Calculated properties

Task: estimate the r2SCAN+U+rVV10 result for RbTlMn2Br8 (P-3).
Answer: main component V_zz of the EFG tensor at Rb 1.25 ×10²¹ V/m², Rb quadrupolar asymmetry parameter η_Q 0.02, magnitude of the Rb quadrupole coupling constant 4.05 MHz, frequency of the uppermost Rb NQR line 2.02 MHz, main component V_zz of the EFG tensor at Tl -2.34 ×10²¹ V/m² and Tl quadrupolar asymmetry parameter η_Q 0.05

Task: estimate the r2SCAN result for CaZr2F11 (Ibam).
Answer: main component V_zz of the EFG tensor at Ca 1.84 ×10²¹ V/m², Ca quadrupolar asymmetry parameter η_Q 0.13, magnitude of the Ca quadrupole coupling constant 1.81 MHz, frequency of the uppermost Ca NQR line 0.388 MHz, main component V_zz of the EFG tensor at Zr -8.22 ×10²¹ V/m² and Zr quadrupolar asymmetry parameter η_Q 0.64

Q: What does r2SCAN give for La3Mg (C2/m)?
A: The main component V_zz of the EFG tensor at Mg is -0.64 ×10²¹ V/m², the Mg quadrupolar asymmetry parameter η_Q is 0.95, the magnitude of the Mg quadrupole coupling constant is 3.08 MHz and the frequency of the uppermost Mg NQR line is 0.822 MHz.

Q: What does r2SCAN+U give for chromium(III) metaphosphate (CrP3O9) (P-6c2)?
A: The main component V_zz of the EFG tensor at Cr is 0.083 ×10²¹ V/m², the Cr quadrupolar asymmetry parameter η_Q is 0.03, the magnitude of the Cr quadrupole coupling constant is 0.301 MHz, the frequency of the uppermost Cr NQR line is 0.150 MHz, the main component V_zz of the EFG tensor at P is 6.76 ×10²¹ V/m² and the P quadrupolar asymmetry parameter η_Q is 0.91.

Q: What does r2SCAN+rVV10 give for NaTl2PSe4 (I-42m)?
A: The main component V_zz of the EFG tensor at P is 0.33 ×10²¹ V/m², the P quadrupolar asymmetry parameter η_Q is 0.00, the main component V_zz of the EFG tensor at Se is 44.6 ×10²¹ V/m² and the Se quadrupolar asymmetry parameter η_Q is 0.13.

Q: What does r2SCAN give for Sr2RhZrO6 (P-1)?
A: The main component V_zz of the EFG tensor at Zr is 0.80 ×10²¹ V/m², the Zr quadrupolar asymmetry parameter η_Q is 0.76, the magnitude of the Zr quadrupole coupling constant is 3.39 MHz and the frequency of the uppermost Zr NQR line is 0.932 MHz.

Q: What does r2SCAN give for La2RhAgZn4 (Amm2)?
A: The main component V_zz of the EFG tensor at Rh is 16.8 ×10²¹ V/m², the Rh quadrupolar asymmetry parameter η_Q is 0.17, the main component V_zz of the EFG tensor at Ag is 14.3 ×10²¹ V/m² and the Ag quadrupolar asymmetry parameter η_Q is 0.01.

Task: estimate the r2SCAN result for LaRhAl4 (Pmma).
Answer: main component V_zz of the EFG tensor at La 6.46 ×10²¹ V/m², La quadrupolar asymmetry parameter η_Q 0.81, magnitude of the La quadrupole coupling constant 32.2 MHz, frequency of the uppermost La NQR line 6.42 MHz, main component V_zz of the EFG tensor at Rh -3.41 ×10²¹ V/m² and Rh quadrupolar asymmetry parameter η_Q 0.06

Q: What does r2SCAN give for SrHfSi2O7 (P21/c)?
A: The main component V_zz of the EFG tensor at Sr is 5.06 ×10²¹ V/m², the Sr quadrupolar asymmetry parameter η_Q is 0.95, the magnitude of the Sr quadrupole coupling constant is 37.3 MHz, the frequency of the uppermost Sr NQR line is 5.74 MHz, the main component V_zz of the EFG tensor at Hf is -5.80 ×10²¹ V/m² and the Hf quadrupolar asymmetry parameter η_Q is 0.21.

Q: What does r2SCAN+rVV10 give for CsKCdCl4 (P21/m)?
A: The main component V_zz of the EFG tensor at Cs is -4.17 ×10²¹ V/m², the Cs quadrupolar asymmetry parameter η_Q is 0.29, the magnitude of the Cs quadrupole coupling constant is 0.346 MHz, the frequency of the uppermost Cs NQR line is 0.074 MHz, the main component V_zz of the EFG tensor at K is -1.04 ×10²¹ V/m² and the K quadrupolar asymmetry parameter η_Q is 0.69.

Q: What does r2SCAN give for Sr2YVO6 (C2/m)?
A: The main component V_zz of the EFG tensor at Sr is -3.64 ×10²¹ V/m², the Sr quadrupolar asymmetry parameter η_Q is 0.62, the magnitude of the Sr quadrupole coupling constant is 26.9 MHz, the frequency of the uppermost Sr NQR line is 4.34 MHz, the main component V_zz of the EFG tensor at Y is -2.28 ×10²¹ V/m² and the Y quadrupolar asymmetry parameter η_Q is 0.53.

Task: estimate the r2SCAN+rVV10 result for ZrTaSe4 (P2/m).
Answer: main component V_zz of the EFG tensor at Zr -4.51 ×10²¹ V/m², Zr quadrupolar asymmetry parameter η_Q 0.32, magnitude of the Zr quadrupole coupling constant 19.2 MHz, frequency of the uppermost Zr NQR line 5.64 MHz, main component V_zz of the EFG tensor at Ta -14.6 ×10²¹ V/m² and Ta quadrupolar asymmetry parameter η_Q 0.35

Task: estimate the r2SCAN result for Mn2Pd8P (Immm).
Answer: main component V_zz of the EFG tensor at Mn -1.03 ×10²¹ V/m², Mn quadrupolar asymmetry parameter η_Q 0.24, magnitude of the Mn quadrupole coupling constant 8.19 MHz, frequency of the uppermost Mn NQR line 2.43 MHz, main component V_zz of the EFG tensor at P 5.43 ×10²¹ V/m² and P quadrupolar asymmetry parameter η_Q 0.41

Task: estimate the r2SCAN+rVV10 result for La2SnCl2 (P-3m1).
Answer: main component V_zz of the EFG tensor at Cl -0.34 ×10²¹ V/m², Cl quadrupolar asymmetry parameter η_Q 0.00, magnitude of the Cl quadrupole coupling constant 0.668 MHz and frequency of the uppermost Cl NQR line 0.334 MHz

Q: What does r2SCAN+rVV10 give for YAgSnTe3 (Cmcm)?
A: The main component V_zz of the EFG tensor at Ag is 2.59 ×10²¹ V/m², the Ag quadrupolar asymmetry parameter η_Q is 0.26, the main component V_zz of the EFG tensor at Y is -2.37 ×10²¹ V/m², the Y quadrupolar asymmetry parameter η_Q is 0.87, the main component V_zz of the EFG tensor at Sn is -4.55 ×10²¹ V/m² and the Sn quadrupolar asymmetry parameter η_Q is 0.04.

Q: What does r2SCAN give for YbAuAl (Pnma)?
A: The main component V_zz of the EFG tensor at Al is 1.23 ×10²¹ V/m², the Al quadrupolar asymmetry parameter η_Q is 0.61, the magnitude of the Al quadrupole coupling constant is 4.34 MHz and the frequency of the uppermost Al NQR line is 1.23 MHz.